Computed values

Task: estimate the r2SCAN result for the Nb-Ru-Ir compound Nb2RuIr5 in Pbam, no. 55.
Answer: field gradient Vzz (Nb) -0.35 ×10²¹ V/m², field gradient's asymmetry (Nb) 0.20, quadrupole coupling size (Nb) 2.74 MHz, highest NQR line (Nb) 0.455 MHz and field gradient's asymmetry (Ru) 0.07

Q: What does r2SCAN give for calcium neptunium sulfide (CaNpS3) in Pnma, no. 62?
A: The field gradient Vzz (Ca) is 1.96 ×10²¹ V/m², the field gradient's asymmetry (Ca) is 0.78, the quadrupole coupling size (Ca) is 1.94 MHz and the highest NQR line (Ca) is 0.388 MHz.

Q: What does r2SCAN give for NbBe2 in Fd-3m?
A: The field gradient Vzz (Nb) is 0.00 ×10²¹ V/m², the field gradient Vzz (Be) is 0.38 ×10²¹ V/m², the field gradient's asymmetry (Be) is 0.00, the quadrupole coupling size (Be) is 0.480 MHz and the highest NQR line (Be) is 0.240 MHz.

Task: estimate the r2SCAN+rVV10 result for strontium silver antimonide (Sr3Ag4Sb4) in Immm, no. 71.
Answer: field gradient Vzz (Ag) -1.95 ×10²¹ V/m² and field gradient's asymmetry (Ag) 0.98

Q: What does r2SCAN+rVV10 give for As3Ba6Br2I in C2/m, no. 12?
A: The field gradient Vzz (I) is -3.47 ×10²¹ V/m², the field gradient's asymmetry (I) is 0.32, the quadrupole coupling size (I) is 57.8 MHz, the highest NQR line (I) is 17.0 MHz, the field gradient Vzz (Br) is -1.43 ×10²¹ V/m² and the field gradient's asymmetry (Br) is 0.24.

Q: What does r2SCAN give for LaRhSi2 in Cmcm?
A: The field gradient Vzz (La) is 3.85 ×10²¹ V/m², the field gradient's asymmetry (La) is 0.50, the quadrupole coupling size (La) is 19.2 MHz, the highest NQR line (La) is 4.00 MHz, the field gradient Vzz (Rh) is -1.93 ×10²¹ V/m² and the field gradient's asymmetry (Rh) is 0.84.

Q: What does r2SCAN give for the Y-Ni-Pd-In compound Y3Ni2PdIn3 in P-62m, no. 189?
A: The field gradient Vzz (Y) is 1.71 ×10²¹ V/m², the field gradient's asymmetry (Y) is 0.88, the field gradient Vzz (Ni) is 7.41 ×10²¹ V/m², the field gradient's asymmetry (Ni) is 0.00, the quadrupole coupling size (Ni) is 29.0 MHz and the highest NQR line (Ni) is 14.5 MHz.

Task: estimate the r2SCAN+rVV10 result for hafnium triselenide in P2_1/m, no. 11.
Answer: field gradient Vzz (Hf) 3.88 ×10²¹ V/m², field gradient's asymmetry (Hf) 0.38, quadrupole coupling size (Hf) 317 MHz and highest NQR line (Hf) 66.8 MHz

Q: What does r2SCAN+rVV10 give for the In-Sn-Bi compound InSn2Bi in R3m, no. 160?
A: The field gradient Vzz (In) is 3.21 ×10²¹ V/m², the field gradient's asymmetry (In) is 0.00, the quadrupole coupling size (In) is 59.9 MHz, the highest NQR line (In) is 9.98 MHz, the field gradient Vzz (Bi) is 29.1 ×10²¹ V/m² and the field gradient's asymmetry (Bi) is 0.00.

Q: What does r2SCAN give for Ba3Ge2Bi in Pmc21?
A: The field gradient Vzz (Bi) is 64.7 ×10²¹ V/m², the field gradient's asymmetry (Bi) is 0.18, the quadrupole coupling size (Bi) is 660 MHz and the highest NQR line (Bi) is 110 MHz.

Q: What does r2SCAN give for Y3Ga3AlGe2 in P-62m?
A: The field gradient Vzz (Al) is 0.34 ×10²¹ V/m², the field gradient's asymmetry (Al) is 0.00, the quadrupole coupling size (Al) is 1.21 MHz, the highest NQR line (Al) is 0.363 MHz, the field gradient Vzz (Ge) is -11.7 ×10²¹ V/m² and the field gradient's asymmetry (Ge) is 0.00.

Task: estimate the r2SCAN result for calcium rhodium silicide (Ca3RhSi3) in Cmcm, no. 63.
Answer: field gradient Vzz (Rh) 6.84 ×10²¹ V/m² and field gradient's asymmetry (Rh) 0.50

Task: estimate the r2SCAN result for AgPdGaF6 in P42nm.
Answer: field gradient Vzz (Ag) -1.80 ×10²¹ V/m², field gradient's asymmetry (Ag) 0.61, field gradient Vzz (Ga) 1.22 ×10²¹ V/m², field gradient's asymmetry (Ga) 0.81, quadrupole coupling size (Ga) 5.04 MHz and highest NQR line (Ga) 2.78 MHz

Q: What does r2SCAN give for the Zr-Pt-Sn compound Zr6PtSn in Pm-3, no. 200?
A: The field gradient Vzz (Zr) is 11.2 ×10²¹ V/m², the field gradient's asymmetry (Zr) is 0.68, the quadrupole coupling size (Zr) is 47.8 MHz, the highest NQR line (Zr) is 13.4 MHz, the field gradient Vzz (Pt) is 0.00 ×10²¹ V/m² and the field gradient Vzz (Sn) is 0.00 ×10²¹ V/m².

Task: estimate the r2SCAN result for the Co-Ni-Ir compound Co2Ni5Ir2 in P-1, no. 2.
Answer: field gradient Vzz (Co) -2.27 ×10²¹ V/m², quadrupole coupling size (Co) 23.1 MHz and highest NQR line (Co) 4.88 MHz

Q: What does r2SCAN+rVV10 give for tantalum platinum telluride (Ta2PtTe6) in C2/m, no. 12?
A: The field gradient Vzz (Ta) is 13.4 ×10²¹ V/m², the field gradient's asymmetry (Ta) is 0.94, the quadrupole coupling size (Ta) is 1028 MHz and the highest NQR line (Ta) is 199 MHz.